Computed values

orthorhombic LuCaNO in Pmma, #51 | SevenNet-l3i5 (machine-learned potential) | cell volume V (Z = 2) 129.3 Å³ | volume per atom 16.16 Å³
TlY2Cl7 in Cmmm | HSE06 | cell volume V 606.2 Å³ | number of formula units Z 2
orthorhombic PdBaGe3 in Fmm2, #42 | r²SCAN | unit cell volume 436.2 Å³ | number of formula units Z 4
tetragonal AgTa3 in P4/mmm, #123 | r²SCAN | volume of the conventional unit cell 71.53 Å³ | number of formula units Z 1
monoclinic Bi3In3SeS7 in Cm, #8 | r²SCAN | cell volume V (Z = 2) 765.2 Å³ | volume per atom 27.33 Å³
ZrP2O6Cl2 in P-3m1 | HSE06+D3(BJ) | volume of the conventional unit cell 172.3 Å³ | number of atoms in the cell 11
monoclinic Al3Ga2InN6 in Cm, #8 | PET-OMat-S (machine-learned potential) | unit cell volume 283.8 Å³ | number of atoms in the cell 24
trigonal Al2GaP3 in P3m1, #156 | GFN1-xTB (tight binding) | unit cell volume (Z = 1) 130.6 Å³
rhombohedral Cu2CaBa2Si2 in R-3m, #166 | r²SCAN+rVV10 | unit-cell volume (hexagonal axes, 21 atoms) 584.9 Å³
cubic RhPS in P213, #198 | BEEF-vdW | unit cell volume (12 atoms) 186.4 Å³
monoclinic Ga2IrSr2 in C2/m, #12 | r²SCAN | unit cell volume 513.1 Å³ | number of atoms in the cell 20 | volume per atom 25.65 Å³
trigonal SnCdSeO6 in P312, #149 | PBEsol | volume of the unit cell 109.8 Å³ | number of atoms in the cell 9